Simulation summary

r²SCAN gives gallium(III) arsenate in I-4 an energy above hull (E_hull) of 15 meV atom⁻¹, an E_coh of 4.48 eV/atom and a ρ of 3.57 g/cc. When GaAsO4 (hexagonal, P3121) is measured, the density is 4.2 g/cm³.

MACE-MPA-0 (machine-learned potential) predicts that a Ge dopant on a Ga site (GeGa) (10-fold site) in Sc3Cu2Ga3 in Cmcm (sublattice concentration 1/18) has a substitutional energy of -0.24 eV.

r²SCAN gives FeAl5 in I4/mcm a net magnetic moment μ of 0.00 μB/atom.

r²SCAN predicts that AlB2-type niobium diboride has an absorptive part of the interband relative permittivity at 3 eV of 6.5 and an absorptive part of the interband relative permittivity at 5 eV of 11.